Simulation summary

With DFT-PBEsol, we obtain for orthorhombic BaPdP₂ [Cmcm] a unit cell volume (Z = 4) of 325.1 Å³. Calculations on cubic Zr₆CuZn [Pm3̄] with DFT (r2SCAN) yield a unit cell volume of 162.8 Å³ and a number of atoms in the cell of 8. Calculations on cubic Pd₂AuBi [Fm3̄m] with DFT (LDA) yield a volume of the conventional unit cell (16 atoms) of 277.1 Å³. Calculations on BaAu10In [Pmmm] with DFT (r2SCAN) yield a unit-cell volume of 256.8 Å³ and a number of atoms in the cell of 12. With DFT-PBEsol, we obtain for rhombohedral CsNaTlBi [R3m] a unit cell volume (hexagonal axes, Z = 3) of 472.0 Å³ and a volume per atom of 39.33 Å³. Calculations on monoclinic Fe₃Co₈NiPd [Cm] with SevenNet-0 (machine-learned potential) yield a volume of the conventional unit cell (26 atoms) of 295.1 Å³. With DFT (r2SCAN), we obtain for tetragonal Na₂HgSiSe₄ [I4̄2m] a unit cell volume (16 atoms) of 451.0 Å³ and a volume per atom of 28.19 Å³. With DFT (LDA), we obtain for tetragonal IrRhIn₂ [P4/mmm] a conventional cell volume (Z = 1) of 64.82 Å³. Calculations on AgGaOSe [R3m] with PBE+D3(BJ) yield a cell volume (hexagonal axes) of 202.5 Å³ and a number of atoms in the cell of 12. With DFT (r2SCAN), we obtain for rhombohedral K₂Pu(BO₃)₂ [R3̄m] a unit cell volume (hexagonal axes) of 462.0 Å³, a number of formula units Z of 3 and a volume per atom of 14.00 Å³. Calculations on cubic K₂NbVF₆ [Fm3̄m] with DFT-PBE yield a cell volume (Z = 4) of 628.8 Å³ and a volume per atom of 15.72 Å³. Calculations on tetragonal Ir₄RhAl₅ [P4/mmm] with DFT-PBEsol yield a volume of the unit cell (Z = 1) of 133.2 Å³. Calculations on tetragonal La₄Mo₂O₁₁ [P4₂/n] with r2SCAN+U yield a volume of the unit cell of 960.2 Å³ and a number of formula units Z of 4. Calculations on triclinic Sc₂Si₄O₁₁ [P1̄] with rev-vdW-DF2 yield a volume of the unit cell of 248.3 Å³, a number of formula units Z of 1 and a volume per atom of 14.60 Å³. With MACE-MPA-0 (machine-learned potential), we obtain for Zn4As2Se [P-6m2] a conventional cell volume of 174.9 Å³, a number of formula units Z of 1 and a volume per atom of 24.98 Å³. Calculations on monoclinic Ba₃Pt₃Al₂ZnIn₃ [Cm] with DFT-PBEsol yield a unit-cell volume of 621.8 Å³, a number of formula units Z of 2 and a volume per atom of 25.91 Å³. With DFT (r2SCAN), we obtain for monoclinic CaTiAs₂O₈ [C2/m] a unit-cell volume (Z = 2) of 315.3 Å³. With SCAN, we obtain for tetragonal Ca₂Pd [I4/mmm] a volume of the unit cell of 169.5 Å³ and a number of formula units Z of 2. Calculations on cubic VCo₂Ga [Pm3̄m] with DFT-PBEsol yield a cell volume V of 185.0 Å³, a number of formula units Z of 4 and a volume per atom of 11.56 Å³. With DFT-PBEsol, we obtain for rhombohedral K₃Ag₃As₂ [R3̄m] a volume of the conventional unit cell (hexagonal axes, Z = 3) of 642.8 Å³ and a volume per atom of 26.78 Å³. With DFT (r2SCAN), we obtain for orthorhombic NiAl₂ [Cmcm] a unit cell volume (12 atoms) of 156.9 Å³. With r2SCAN+D4, we obtain for monoclinic NOF₃ [Cc] a volume of the conventional unit cell of 262.2 Å³ and a number of formula units Z of 4. With r2SCAN+U, we obtain for orthorhombic LiCrCl₂F [Pmmm] a unit-cell volume of 170.1 Å³ and a number of atoms in the cell of 10. With DFT (r2SCAN), we obtain for ZrCu6Si2 [P4/mmm] a volume of the conventional unit cell of 117.5 Å³ and a number of atoms in the cell of 9.